{"compound": "Ni2GeSi", "space_group": "Pmc21", "method": "PET-OMat-S (machine-learned potential)", "volume of the unit cell [Å³]": 103.1, "number of atoms in the cell": 8, "volume per atom [Å³]": 12.89}
{"compound": "Pt2La5O12", "space_group": "C2/m", "method": "r2SCAN", "volume of the unit cell [Å³]": 587.5, "number of atoms in the cell": 38}
{"compound": "Ir2Ni4Sn2C", "space_group": "P4/mmm", "method": "r2SCAN", "volume of the unit cell [Å³]": 117.3, "number of formula units Z": 1}
{"compound": "In4Al2La3", "space_group": "C2/m", "method": "HSE06", "volume of the unit cell [Å³]": 482.3, "number of atoms in the cell": 18}
{"compound": "AuAg2K3As2", "space_group": "C2/m", "method": "PBEsol", "volume of the unit cell [Å³]": 428.1, "number of atoms in the cell": 16}
{"compound": "AlInBSb3", "space_group": "Cm", "method": "r2SCAN", "volume of the unit cell [Å³]": 323.7, "number of formula units Z": 2}
{"compound": "C14 Laves phase Fe2Nb", "method": "r2SCANh", "volume of the unit cell [Å³]": 168.7, "number of formula units Z": 4}
{"compound": "WSr3O6", "space_group": "C2/m", "method": "PBEsol", "volume of the unit cell (Z = 2) [Å³]": 292.7}
{"compound": "TlF2", "space_group": "P21/c", "method": "r2SCAN+rVV10", "volume of the unit cell (12 atoms) [Å³]": 203.0}
{"compound": "CH8AsN3O4", "space_group": "P21/c", "method": "r2SCAN+D3(BJ)-ATM", "volume of the unit cell [Å³]": 623.0, "number of atoms in the cell": 68, "volume per atom [Å³]": 9.162}
{"compound": "SnSiSe4", "space_group": "I-4", "method": "r2SCAN", "volume of the unit cell [Å³]": 354.4, "number of atoms in the cell": 12}
{"compound": "Al3Ni2Rh", "space_group": "P4/mmm", "method": "PBEsol", "volume of the unit cell (6 atoms) [Å³]": 73.37}
{"compound": "RuNb3C2N2", "space_group": "P3m1", "method": "HSE06", "volume of the unit cell [Å³]": 85.72, "number of formula units Z": 1, "volume per atom [Å³]": 10.71}
{"compound": "Cs4Mg2SnSi", "space_group": "Amm2", "method": "LDA", "volume of the unit cell [Å³]": 657.8, "number of atoms in the cell": 16, "volume per atom [Å³]": 41.11}
{"compound": "ErNiSi2", "space_group": "Cmcm", "method": "r2SCAN", "volume of the unit cell (Z = 4) [Å³]": 252.2, "volume per atom [Å³]": 15.76}
{"compound": "zinc-blende GaAs", "space_group": "F-43m", "method": "rVV10", "volume of the unit cell (Z = 4) [Å³]": 193.4}
{"compound": "SnGeSiO6", "space_group": "P312", "method": "HSE06", "volume of the unit cell (9 atoms) [Å³]": 85.90}
{"compound": "rutile TiO2", "space_group": "P42/mnm", "method": "r2SCAN", "volume of the unit cell (6 atoms) [Å³]": 62.70}
{"compound": "Mo3Hf", "space_group": "P4/mmm", "method": "PET-OMAD-S (machine-learned potential)", "volume of the unit cell (4 atoms) [Å³]": 65.33, "volume per atom [Å³]": 16.33}
{"compound": "cubic BaSnO3", "space_group": "Pm-3m", "method": "HISS", "volume of the unit cell [Å³]": 68.77, "number of formula units Z": 1}
{"compound": "InLaSr2S4", "space_group": "Cmmm", "method": "r2SCAN+rVV10", "volume of the unit cell (16 atoms) [Å³]": 445.6}
{"compound": "Sr2Pd3Sb3", "space_group": "Immm", "method": "r2SCAN+rVV10", "volume of the unit cell (32 atoms) [Å³]": 787.2}
{"compound": "Ag2HgSnSe4", "space_group": "I-42m", "method": "BEEF-vdW", "volume of the unit cell (16 atoms) [Å³]": 482.5}
{"compound": "Ba2SrO3", "space_group": "Cmcm", "method": "PBEsol", "volume of the unit cell [Å³]": 449.9, "number of atoms in the cell": 24}
{"compound": "NaKSeF6", "space_group": "R3", "method": "r2SCAN", "volume of the unit cell (hexagonal axes, Z = 3) [Å³]": 439.0}
{"compound": "Ta4O7Cl5", "space_group": "Pmmm", "method": "r2SCAN", "volume of the unit cell (32 atoms) [Å³]": 958.4, "volume per atom [Å³]": 29.95}
{"compound": "TiMgN2", "space_group": "Cm", "method": "r2SCAN", "volume of the unit cell (Z = 2) [Å³]": 78.24, "volume per atom [Å³]": 9.780}
{"compound": "pyrite-type PtP2", "method": "r2SCAN+rVV10", "volume of the unit cell [Å³]": 186.4, "number of formula units Z": 4}
{"compound": "alpha-AlTi3C2", "method": "rev-vdW-DF2", "volume of the unit cell (12 atoms) [Å³]": 151.3, "volume per atom [Å³]": 12.61}
{"compound": "Pt2WTa", "space_group": "I-4m2", "method": "r2SCAN", "volume of the unit cell (8 atoms) [Å³]": 127.8, "volume per atom [Å³]": 15.98}
{"compound": "Sc3CoCu2Al3", "space_group": "P-62m", "method": "r2SCAN", "volume of the unit cell [Å³]": 146.1, "number of formula units Z": 1}
{"compound": "Ruddlesden–Popper Ti2Sr3O7", "space_group": "I4/mmm", "method": "HSE06", "volume of the unit cell (Z = 2) [Å³]": 307.4, "volume per atom [Å³]": 12.81}